Computed values

NiGe (R-3m) by DFT-LDA -> cell volume (hexagonal axes) 73.99 Å³, number of atoms in the cell 6
CrTiV$_{2}$O$_{6}$ (R3) by r²SCAN+U -> cell volume (hexagonal axes) 304.5 Å³, number of atoms in the cell 30
Ti$_{5}$W$_{3}$ (P4/mmm) by HSE12 -> cell volume (Z = 1) 132.3 Å³, volume per atom 16.54 Å³
Co$_{2}$HfSi$_{2}$ (I4/mmm) by r²SCAN-L -> cell volume (Z = 2) 131.2 Å³, volume per atom 13.12 Å³
Zr2Cr2WRe (C2/m) by DFT (PBE) -> cell volume 200.2 Å³, number of formula units Z 2
LiAg$_{4}$F$_{5}$ (I4) by r2SCAN meta-GGA -> cell volume (20 atoms) 255.4 Å³
Co$_{2}$Rh (Pnma) by r2SCAN meta-GGA -> cell volume (12 atoms) 143.5 Å³
Y$_{3}$InN$_{2}$ (P6$_{3}$/mmc) by DFT-LDA -> cell volume 215.8 Å³, number of formula units Z 2
LuAl$_{3}$O$_{6}$ (R3) by DFT (PBE) -> cell volume (hexagonal axes) 296.6 Å³, number of atoms in the cell 30, volume per atom 9.887 Å³
TiV2Cr (Immm) by r²SCAN+rVV10 -> cell volume 108.0 Å³, number of formula units Z 2
TaB$_{4}$ (tantalum tetraboride) (P6$_{3}$/mmc) by r2SCAN meta-GGA -> cell volume (Z = 2) 87.30 Å³, volume per atom 8.730 Å³
B4 magnesium sulfide by HSEsol -> cell volume 89.28 Å³, number of atoms in the cell 4